ZrSi2O6 (space group C2/c), Al on Si's site by HSE06 hybrid DFT -> transition level above valence band (0/-1) 0.97 eV, transition level below conduction band (0/-1) 5.82 eV
AlMoHf₂ (space group P4/mmm, tetragonal) by r2SCAN meta-GGA -> states at the Fermi level 0.56 per eV per atom